Calculated properties

crystal & space group & method & remark & Pugh ratio (K/G) & longitudinal wave velocity [km s⁻¹] & sound velocity v$_T$ (shear mode) [km s⁻¹] & mean acoustic wave velocity [km s⁻¹] & Debye characteristic temperature [K] & κ$_{ph}$,min [W/(m K)] \\
\hline
ScMg$_3$Pd$_{12}$ & P4/mmm & DFT (r2SCAN) & metallic, and in good metals electrons carry most of the heat & 3.28 & 4.67 & 2.18 & 2.45 & 294 & 0.81 \\